r2SCAN predicts that Mg4Ir2B3 (space group C2/m) has a unit cell volume of 255.4 Å³ and a number of atoms in the cell of 18.
r2SCAN gives Li5Cu2Ge2 (space group P-3m1) a unit cell volume of 123.9 Å³, a number of formula units Z of 1 and a volume per atom of 13.77 Å³.
Stillinger-Weber (force field) predicts that ordered ZnSe0.5S0.5 (space group P3m1) has a volume of the unit cell (8 atoms) of 170.6 Å³ and a volume per atom of 21.32 Å³.
r2SCAN predicts that Hf2RhCu3Al2 (space group P3m1) has a volume of the unit cell of 123.1 Å³, a number of atoms in the cell of 8 and a volume per atom of 15.39 Å³.
r2SCAN+rVV10 gives C14H12N6O6Zn (space group P21/c) a volume of the conventional unit cell (78 atoms) of 700.4 Å³.
r2SCAN predicts that Ti4MnGa3 (space group I4/mcm) has a cell volume V of 509.1 Å³ and a number of atoms in the cell of 32.
MACE-MPA-0 (machine-learned potential) gives InBiO2 (space group R-3m) a unit cell volume (hexagonal axes, Z = 3) of 206.9 Å³.
TM predicts that Zr2PdAu (space group Fm-3m) has a conventional cell volume of 303.8 Å³ and a number of formula units Z of 4.
PET-OMAD-S (machine-learned potential) gives carbon dioxide (space group C2221) a unit-cell volume (Z = 8) of 189.5 Å³.
r2SCAN gives PdCuGa (space group P3m1) a cell volume V of 40.89 Å³ and a number of atoms in the cell of 3.
Stillinger-Weber (force field) gives Cd3ZnSe4 (space group P-43m) a unit cell volume of 211.2 Å³ and a number of formula units Z of 1.
r2SCAN gives BaBi2S6 (space group P-31m) a unit-cell volume of 271.6 Å³ and a number of atoms in the cell of 9.
r2SCAN predicts that dinickel nitride (space group P4/mmm) has a unit cell volume of 27.99 Å³, a number of formula units Z of 1 and a volume per atom of 9.330 Å³.
r2SCAN gives Zr4InC2P (space group P-6m2) a unit cell volume (8 atoms) of 137.2 Å³.
r2SCAN gives YCo (space group Pm-3m) a unit cell volume of 38.98 Å³ and a number of atoms in the cell of 2.
Stillinger-Weber (force field) predicts that ordered HgS0.2Te0.8 (space group Imm2) has a cell volume (20 atoms) of 634.4 Å³.